Calculated properties

crystal, space group, theory, mean energy of a set of vacancies [eV]
Al3MgSr2, "Cm, monoclinic", r2SCAN meta-GGA, 1.31